DFT results

Sr2Ge2Bi [P4/mbm] was studied in r²SCAN+rVV10, where its heat of formation equals -0.70 eV/atom.